Compound; Space group; Theory; Volume of the conventional unit cell (hexagonal axes) [Å³]; Number of atoms in the cell
LaK₂RbI₆; R3, no. 146; r2SCAN+rVV10; 1479; 30